DFT results

compound  space group  functional  ⟨ρλ⟩ (orientational average) [10⁻¹⁶ Ω m²]  bulk resistivity × MFP, basal plane [10⁻¹⁶ Ω m²]  ρ0λ along c [10⁻¹⁶ Ω m²]  isotropic Poisson ratio (VRH)  polycrystalline longitudinal sound velocity [km s⁻¹]  transverse sound velocity vt of the polycrystalline aggregate [km s⁻¹]
Y2CaP  #166  DFT (PBEsol)  23.21  19.20  39.89  0.290  4.253  2.314
Cu2BaSi  #166  DFT (PBEsol)  14.92  12.46  24.63  0.297  4.218  2.265